Within G₀W₀@r2SCAN (with r2SCAN's spin-orbit coupling added), Tl4BaV2O8 [I41/a, tetragonal] is found to have a minimum vertical band gap from one-shot GW with spin-orbit coupling of 4.08 eV and a lowest direct bandgap relative to the fundamental bandgap (one-shot GW with spin-orbit interaction) of 0.00 eV.
Within G₀W₀@r2SCAN (with r2SCAN's spin-orbit coupling added), Tl4InBrCl4 [R-3m] is found to have a minimum vertical band gap from one-shot GW with spin-orbit coupling of 2.94 eV and a lowest direct bandgap relative to the fundamental bandgap (one-shot GW with spin-orbit interaction) of 0.18 eV.